Computed values

compound  space group  functional  result
C16H24B2P2  P-1  r2SCAN+rVV10 shifted to the HSE06 gap  n (λ = 589 nm, E at 50° to b) 1.61; principal refractive index at 589 nm (33° from a) 1.86; n (λ = 589 nm, E at 41° to b) 1.90
Cs2Ac2USe6  C2/m  r2SCAN+rVV10 shifted to the HSE06 gap  refractive index along c* at a wavelength of 589 nm 2.04; index of refraction along a at a wavelength of 589 nm 2.18; nb(589 nm) 2.18
Ba2AtBrF2  P4mm  r2SCAN shifted to the HSE06 gap with spin–orbit coupling  refractive index perpendicular to the c axis at 589 nm 1.94; n (E ∥ c, λ = 589 nm) 1.92
AgScF4  P2_1/c  r2SCAN shifted to the HSE06 gap  principal refractive index at 589 nm (axis inclined 16° to c) 1.57; nb(589 nm) 1.58; principal refractive index at 589 nm (26° from a) 1.63
K2ZnS2  Ibam  r2SCAN+rVV10 shifted to the HSE06 gap  index of refraction along a at a wavelength of 589 nm 1.99; nb(589 nm) 1.99; n (E ∥ c, λ = 589 nm) 2.07
In2PaVO8  Cmmm  r2SCAN shifted to the HSE06 gap  index of refraction along a at a wavelength of 589 nm 2.53; nb(589 nm) 2.24; n (E ∥ c, λ = 589 nm) 2.59
Gd3BiSn4O14  R-3m  r2SCAN shifted to the HSE06 gap  refractive index perpendicular to the c axis at 589 nm 2.09; n (E ∥ c, λ = 589 nm) 2.08
Ba5Bi2OS  P4/mmm  r2SCAN+rVV10 shifted to the HSE06 gap  refractive index perpendicular to the c axis at 589 nm 3.21; n (E ∥ c, λ = 589 nm) 3.54